Computed values

According to DFT (PBE), Hg2AsCl2 [C2/m] has a cell volume V of 1102 Å³, a number of atoms in the cell of 40 and a volume per atom of 27.56 Å³. According to DFT (PBEsol), AgAuSr [P-6m2] has a unit cell volume (3 atoms) of 75.10 Å³. At the DFT (PBEsol) level, Ga3AlLi4C4 [P-43m] (remark: doubtful) shows a cell volume V of 119.3 Å³ and a number of atoms in the cell of 12. At the EAM (force field) level, PtTa2 [I4/mcm] shows a volume of the conventional unit cell (12 atoms) of 213.5 Å³. According to r2SCAN meta-GGA, NiCuRh8 [P4/mmm] has a conventional cell volume of 132.8 Å³, a number of formula units Z of 1 and a volume per atom of 13.28 Å³. According to MACE-MPA-0+D3(BJ) (machine-learned potential), Na2RbP [Fm-3m] has a cell volume of 374.3 Å³, a number of atoms in the cell of 16 and a volume per atom of 23.40 Å³. According to r²SCAN+rVV10, NiHfGe [Pnma] has a volume of the unit cell of 179.4 Å³ and a number of atoms in the cell of 12. At the DFT (PBEsol) level, AlPtMo3Nb3 [Pmm2] shows a unit cell volume (Z = 1) of 127.5 Å³. According to MACE-MPA-0 (machine-learned potential), Nb2Mo5W [Immm] has a volume of the conventional unit cell of 261.1 Å³ and a number of formula units Z of 2. At the r2SCAN meta-GGA level, K2H2S [C2/c] shows a cell volume (20 atoms) of 410.3 Å³ and a volume per atom of 20.52 Å³. At the DFT (PBEsol) level, ZnCd2MgS4 [R3m] shows a unit cell volume (hexagonal axes, 24 atoms) of 546.1 Å³. At the HSE06 hybrid DFT level, LaPtSb [Cmcm] shows a unit cell volume (12 atoms) of 303.1 Å³.